Simulation summary

r2SCAN predicts that the (111) surface of Mn23C6 (Fm-3m) (ending in 3 Mn over 3 Mn and 2 C) has a work function φ of 4.07 eV.
HSE06 predicts that CrHPS (R3m, rhombohedral) has a computed band gap E_g of 1.20 eV.